DFT results

Crystal, Space group, Functional, Remark, Result, lab value
CaPd₅Sb₂, Immm, r²SCAN, -, energy above hull (E_hull) 90 meV atom⁻¹; cohesive energy of the solid 4.02 eV per atom; DOS at EF 0.60 per eV per atom; bare Sommerfeld coefficient 11.28 mJ/(mol K²); theoretical density 8.67 g cm⁻³; formation energy with SOC -0.552 eV per atom, -
Mg2ZnSn, P4/mmm, r²SCAN, -, energy above hull (E_hull) 132 meV atom⁻¹; cohesive energy of the solid 2.11 eV per atom; DOS at EF 0.31 per eV per atom; bare Sommerfeld coefficient 2.92 mJ/(mol K²); theoretical density 4.78 g cm⁻³; formation energy with SOC -0.076 eV per atom, -
Ir₃Ti₂Y, P4/mmm, r²SCAN, -, energy above hull (E_hull) 33 meV atom⁻¹; cohesive energy of the solid 6.75 eV per atom; DOS at EF 0.24 per eV per atom; bare Sommerfeld coefficient 3.36 mJ/(mol K²); theoretical density 12.77 g cm⁻³; formation energy with SOC -0.928 eV per atom, -
GeRhTe₃, R3̄, r2SCAN+rVV10, -, vib. entropy (50 K) 26.5 J/(mol K); vib. entropy (100 K) 73.5 J/(mol K); vib. entropy (200 K) 144.0 J/(mol K); vib. entropy (298 K) 190.5 J/(mol K); vib. entropy (600 K) 275.5 J/(mol K); vib. entropy (1000 K) 338.5 J/(mol K), -
O₄RuTi, P2₁/c, PBEsol+DMFT, -, electronic specific heat coefficient 30.780 mJ/(mol K²), -
MgTiIrGa, F-43m, r²SCAN, -, lowest q = 0 optical phonon frequency ν_opt (minus sign if imaginary) 154.6 1/cm; average linear CTE at room temperature 9.992 10⁻⁶/K; Grüneisen parameter at room temperature 1.935; Cp at room temperature 92.24 J/(mol K); S(298.15 K) 116.48 J/(mol K), -
melt-quenched amorphous Ge₀.₄₁Sb₀.₀₇Se₀.₂₈S₀.₂₄, -, r2SCAN+rVV10, a learned potential made the glass, lattice vibrational entropy at room temperature 4.51 k_B per atom; energy of zero-point motion 30.4 meV atom⁻¹, -
AlAuBaZn₂, Imm2, r²SCAN, -, energy above hull (E_hull) 77 meV atom⁻¹; cohesive energy of the solid 2.81 eV per atom; DOS at EF 0.53 per eV per atom; bare Sommerfeld coefficient 6.25 mJ/(mol K²); theoretical density 7.27 g cm⁻³; formation energy with SOC -0.424 eV per atom, -
AgBa₂CaSr, P4/mmm, r²SCAN, -, energy above hull (E_hull) 78 meV atom⁻¹; cohesive energy of the solid 2.23 eV per atom; DOS at EF 0.78 per eV per atom; bare Sommerfeld coefficient 9.20 mJ/(mol K²); theoretical density 3.27 g cm⁻³, -
B₂Ta, R3̄m, PET-OMAD-S (machine-learned potential), -, S(298.15 K) 48.45 J/(mol K), B2Ta (P6/mmm): standard entropy 44.4 J/(mol K) (298 K)
Cl₄Cu₂K, Fddd, r2SCAN+U+rVV10, -, energy above hull (E_hull) 76 meV atom⁻¹; DOS at EF 0.75 per eV per atom; bare Sommerfeld coefficient 12.46 mJ/(mol K²); theoretical density 3.08 g cm⁻³, -
PV, P6̄m2, GGA-PBEsol, -, average linear CTE at room temperature 6.753 10⁻⁶/K; Grüneisen parameter at room temperature 1.349; Cp at room temperature 42.10 J/(mol K); S(298.15 K) 37.04 J/(mol K), -
NbNi₂Zn, Fm3̄m, r²SCAN, -, energy above hull (E_hull) 33 meV atom⁻¹; cohesive energy of the solid 4.53 eV per atom; DOS at EF 0.96 per eV per atom; bare Sommerfeld coefficient 9.08 mJ/(mol K²); theoretical density 8.86 g cm⁻³, -
La6AsTe5, C2/m, r2SCAN+rVV10, -, energy above hull (E_hull) 0.0 meV atom⁻¹; cohesive energy of the solid 5.28 eV per atom; DOS at EF 0.55 per eV per atom; bare Sommerfeld coefficient 15.7 mJ/(mol K²); theoretical density 6.48 g cm⁻³; formation energy with SOC -1.861 eV per atom, -
Y2AuGa, P21/m, r²SCAN, -, energy above hull (E_hull) 31 meV atom⁻¹; cohesive energy of the solid 4.46 eV per atom; DOS at EF 0.37 per eV per atom; bare Sommerfeld coefficient 3.52 mJ/(mol K²); theoretical density 7.71 g cm⁻³; formation energy with SOC -0.852 eV per atom, -
As₂Au₃Na₂Rb, R3̄m, r2SCAN+rVV10, -, vib. entropy (50 K) 74.4 J/(mol K); vib. entropy (100 K) 168.0 J/(mol K); vib. entropy (200 K) 290.4 J/(mol K); vib. entropy (298 K) 366.4 J/(mol K); vib. entropy (600 K) 504.0 J/(mol K); vib. entropy (1000 K) 605.6 J/(mol K), -
Ga₃ZnZr₂, Fmmm, r²SCAN, -, energy above hull (E_hull) 48 meV atom⁻¹; cohesive energy of the solid 4.12 eV per atom; DOS at EF 0.28 per eV per atom; bare Sommerfeld coefficient 3.96 mJ/(mol K²); theoretical density 7.34 g cm⁻³, -
PtPdSi2, P4/mmm, PBEsol+DMFT, -, electronic specific heat coefficient 3.332 mJ/(mol K²), -
AgSb₂Sn₂, C2/m, r2SCAN+rVV10, -, energy above hull (E_hull) 85 meV atom⁻¹; cohesive energy of the solid 3.07 eV per atom; DOS at EF 0.33 per eV per atom; bare Sommerfeld coefficient 3.85 mJ/(mol K²); theoretical density 7.05 g cm⁻³; formation energy with SOC 0.075 eV per atom, -
Cr₂MoV, Fm3̄m, r²SCAN, -, energy above hull (E_hull) 115 meV atom⁻¹; cohesive energy of the solid 4.27 eV per atom; DOS at EF 0.44 per eV per atom; bare Sommerfeld coefficient 4.12 mJ/(mol K²); theoretical density 7.88 g cm⁻³, -
A15 Nb₃Rh, -, r²SCAN, -, average linear CTE at room temperature 5.633 10⁻⁶/K; Grüneisen parameter at room temperature 1.540; Cp at room temperature 97.28 J/(mol K); S(298.15 K) 132.32 J/(mol K), -
BiCuNiO4, Imma, r2SCAN+U, -, energy above hull (E_hull) 159 meV atom⁻¹; DOS at EF 0.17 per eV per atom; bare Sommerfeld coefficient 2.87 mJ/(mol K²); theoretical density 7.66 g cm⁻³; formation energy with SOC -0.895 eV per atom, -
LaRhY, P2₁/c, r²SCAN, -, energy above hull (E_hull) 63 meV atom⁻¹; cohesive energy of the solid 5.08 eV per atom; DOS at EF 0.71 per eV per atom; bare Sommerfeld coefficient 5.04 mJ/(mol K²); theoretical density 6.03 g cm⁻³, -
Ag₂Al₃Co, P3m1, PBEsol+DMFT, -, electronic specific heat coefficient 14.412 mJ/(mol K²), -